Calculated properties

antiperovskite SnMn3N [Pm-3m], (110)-oriented surface, outermost layer MnSnN, subsurface 2 Mn and, on the other side, outermost layer 2 Mn, subsurface MnSnN; r2SCAN; mean surface energy: 1.27 J/m²; mean tensile surface stress averaged over directions: 1.3 N/m
PtSc6As2Se3 [C2/m]; r2SCAN; formation energy: -1.65 eV/atom
3C-Ag(110)/antifluorite potassium telluride (110) interface, coincidence cell 2; r²SCAN+rVV10; shortest distance across: 2.87 Å; interface dipole: 1.40 eV
C30H28Cu2N6O12 [P-1]; r²SCAN+rVV10; nearest neighbours (Cu–O): 1.94 Å
Cs6Au2BrCl3 [C2/m]; r²SCAN+rVV10; electrons per atom (filled shells, Cl 3p): 5.8; band centre from the valence band top (filled shells, Cl 3p): -1.79 eV
FeLaSi3 [I4mm], neutral iron monovacancy (V_Fe), 25-atom cell, μi = μi(pure element); HSE06 (remark: doubtful: it includes the strain energy of another functional's geometry); formation energy: 0.55 eV
MnMo2V6 [C2/m], (001)-oriented surface, 6.3 Å thick; MS1; density of states within about 0.2 eV of the Fermi level: 1.067 states/eV per atom
La5Se5S2 [C2/m]; r²SCAN+rVV10; field gradient Vzz (S): -1.78 ×10²¹ V/m²; field gradient's asymmetry (S): 0.07; quadrupole coupling size (S): 2.98 MHz; highest NQR line (S): 1.49 MHz
Sn2PdIrLa [P21/m]; r2SCAN; permittivity at 633 nm (ε1): -3.0; permittivity at 633 nm (ε2): 10
GaFe3O6 [Cm]; r²SCAN+U; magnetic moment: 0.50 μB/atom
Mn3Co8Si5 [Pm-3m]; r2SCAN; elastic constant (C11): 356 GPa; elastic constant (C12): 179 GPa; elastic constant (C44): 163 GPa
YLiSiO4 [P21/c], mobile holes (h⁺); r²SCAN with spin–orbit coupling; highest power factor over relaxation time (300 K): 5.8 ×10¹⁰ W/(m K² s); highest power factor over relaxation time (600 K): 10 ×10¹⁰ W/(m K² s); highest power factor over relaxation time (900 K): 13 ×10¹⁰ W/(m K² s)
SnSiO3 [P2/c]; HSE06; calculated band gap: 3.44 eV
orthorhombic perovskite GaLaO3, lanthanum interstitial (La_i), growth conditions giving the lowest defect formation energy; r²SCAN with HSE06 band edges (remark: further charges may be stable); formation energy with Fermi level in mid gap: 8.38 eV
MgMnSc4S8 [R3m]; r2SCAN; rms displacement along one axis at 0 K (Mg): 0.058 Å; rms displacement along one axis at 0 K (Mn): 0.053 Å; rms displacement along one axis at 0 K (Sc): 0.049 Å; rms displacement along one axis at 0 K (S): 0.053 Å
IrAgF6 [R-3], (11-20)-oriented surface, outermost layer F, subsurface F, from the bulk band edges; r2SCAN; surface ionization energy: 7.45 eV
Ca2Fe2Si5O15H [P-1]; r²SCAN+U; mean Bader charge (Ca): 1.64 e; mean Bader charge (Fe): 1.77 e; mean Bader charge (H): 0.66 e; mean Bader charge (Si): 3.33 e; mean Bader charge (O): -1.61 e
RuNiSmGe2 [I-4m2], under 4.5 GPa pressure; PBEsol+U; density of states within about 0.2 eV of the Fermi level: 0.561 states/eV per atom; spin polarisation near the Fermi level: 27.47 %; largest spin moment on one atom: 5.634 μB
KCoNp2S4 [Cmcm]; r2SCAN; largest spin moment within a sphere: 3.58 μB
CuLi2O2F [C2/m]; HSE06; calculated band gap: 2.50 eV
PdTiP [P-62m]; r2SCAN; permittivity at 633 nm (ε1): 11; permittivity at 633 nm (ε2): 24
PdCuF4 [P21/c]; r2SCAN; elastic constant (C11): 110 GPa; elastic constant (C12): 39.4 GPa; elastic constant (C13): 28.6 GPa; elastic constant (C22): 54.1 GPa; elastic constant (C23): 37.8 GPa; elastic constant (C33): 42.6 GPa
WTa4C5 [R-3m]; r2SCAN; states at Fermi level with spin-orbit coupling: 0.36 per eV per atom; cohesive energy with spin-orbit coupling: 8.05 eV/atom
YAgS2 [Pnma]; r2SCAN; volume: 22.8 Å³/atom
stannite-type GaZn2CuS4; r2SCAN; field gradient Vzz (Cu): 1.27 ×10²¹ V/m²; field gradient's asymmetry (Cu): 0.00; quadrupole coupling size (Cu): 6.73 MHz; highest NQR line (Cu): 3.37 MHz; field gradient Vzz (Zn): -0.20 ×10²¹ V/m²; field gradient's asymmetry (Zn): 0.00
SrO [F-43m], using the BaO cell parameters; HSE06+BSE; binding energy of the lowest direct exciton: 0.698 eV; energy of the lowest bright exciton: 3.178 eV; refractive index at 589 nm with excitons: 2.059 [expt.: unstrained SrO (Fm-3m): refractive index 1.87 (average index)]
Pd2HfMg [Fm-3m], (111) biaxial strain, ε = +3%; PET-OMat-S (machine-learned potential); lowest optical phonon at the zone centre (negative if imaginary): 65.31 cm⁻¹
Nb6LiCl19 [Pmma], sulfur substitutional on chlorine (S_Cl), 4j site at (0.15, 0.5, 0.93); r²SCAN+rVV10 with HSE06 band edges; zero phonon line (hole capture at charge -1): 1.07 eV; relaxation energy (hole capture at charge -1): 0.27 eV; mean phonon energy (hole capture at charge -1): 34 meV; lower bound on the Huang Rhys factor (hole capture at charge -1): 7.8; classical barrier to nonradiative capture (hole capture at charge -1): 0.60 eV; emission peak if radiative (hole capture at charge -1): 0.80 eV
D022 Pd3Ta [I4/mmm]; PBEsol; density of states within about 0.2 eV of the Fermi level: 0.354 states/eV per atom; mean Fermi velocity: 5.335 10⁵ m/s
SnPtSr [Pnma]; r2SCAN; elastic constant (C11): 116 GPa; elastic constant (C12): 41.8 GPa; elastic constant (C13): 60.8 GPa; elastic constant (C22): 130 GPa; elastic constant (C23): 66.6 GPa; elastic constant (C33): 113 GPa
Na2PbMnCl6 [R3]; HSE06; sizes of the largest moments within atomic spheres (Mn): 4.50 μB
Cs3Rb5(SH)4I4 [P4]; r²SCAN+rVV10; shear modulus: 9 GPa; Young's modulus: 23 GPa